PET-MAD-S 1.6 (machine-learned potential) gives B2AsN (space group No. 8) a unit cell volume (Z = 6) of 225.7 Å³.

r2SCANh gives Ba2TiTa2WO12 (space group P3) a cell volume of 274.0 Å³ and a number of formula units Z of 1.

r2SCAN meta-GGA predicts that Ca2SiS4 (space group P21/m) has a cell volume (14 atoms) of 312.2 Å³ and a volume per atom of 22.30 Å³.

PET-OMAD-S (machine-learned potential) gives AuAl3 (space group No. 225) a unit cell volume of 267.4 Å³ and a number of formula units Z of 4.